Computed values

Compound & Space group & System & Functional & Remark & Result \\
\hline
Ga$_{3}$LaCaOS$_{6}$ & P2$_{1}$ & - & r2SCAN & signs depend on the cell's orientation & electronic contribution to the Pockels coefficient r$_{41}$ -0.74 pm/V; electronic contribution to the Pockels coefficient r$_{63}$ -0.69 pm/V; electronic contribution to the Pockels coefficient r$_{52}$ -0.69 pm/V; electronic contribution to the Pockels coefficient r$_{32}$ -0.16 pm/V; electronic contribution to the Pockels coefficient r$_{22}$ 0.04 pm/V; electronic contribution to the Pockels coefficient r$_{12}$ -0.05 pm/V \\
SnIrLu (10$\bar{1}$0) & P$\bar{6}$2m & thickness t = 19.3 Å & r2SCAN & doubtful & D(E) averaged from about 0.2 eV below to about 0.2 eV above E$_{F}$ 0.608 states/eV per atom \\
LaBaH$_{2}$OCl & P4/nmm & - & r²SCAN+rVV10 & - & formation energy from the elements -2.16 eV/atom \\
Ge3As2P & C2/m & - & r²SCAN+rVV10 & - & exfoliation energy normalised by in-plane area 19.0 meV/Å²; energy cost per atom of exfoliating a layer 64 meV/atom; single-layer ionization energy (IE) 5.56 eV; electron affinity of an isolated layer 3.78 eV \\